NaCr3O8 (C2/m)
functional: r2SCAN+U
energy above hull: 0.0 meV/atom
density: 3.24 g/cm³

Cs$_2$BeSnSe$_4$ (Fddd, orthorhombic)
functional: r2SCAN+rVV10
energy above hull: 28 meV/atom
cohesive energy: 3.51 eV/atom
density: 4.43 g/cm³
formation energy with spin-orbit coupling: -1.040 eV/atom

Rb3PrTm2Se6 (C2/m)
functional: r2SCAN+rVV10
remark: 4f levels left out
energy above hull: 7 meV/atom
density: 5.51 g/cm³

SnV$_3$Cl$_8$ (R$\bar{3}$m, rhombohedral)
functional: r2SCAN+U+rVV10
energy above hull: 64 meV/atom
density: 3.22 g/cm³
formation energy with spin-orbit coupling: -1.435 eV/atom

NH$_4$YbP$_2$O$_7$ (P2$_1$/c, monoclinic)
functional: r2SCAN meta-GGA
energy above hull: 0.0 meV/atom
cohesive energy: 4.87 eV/atom
density: 3.53 g/cm³
formation energy with spin-orbit coupling: -2.029 eV/atom

RbHgInCl$_4$ (P2$_1$/m, monoclinic)
functional: r2SCAN+rVV10
energy above hull: 122 meV/atom
cohesive energy: 2.77 eV/atom
density: 4.08 g/cm³
formation energy with spin-orbit coupling: -1.401 eV/atom

KLi$_2$(OH)$_3$ (P2$_1$/m, monoclinic)
functional: r2SCAN+rVV10
energy above hull: 0.0 meV/atom
cohesive energy: 3.82 eV/atom
density: 2.09 g/cm³

KTl$_2$Co$_2$F$_7$ (C2, monoclinic)
functional: r2SCAN+U
energy above hull: 0.0 meV/atom
density: 6.31 g/cm³
formation energy with spin-orbit coupling: -2.328 eV/atom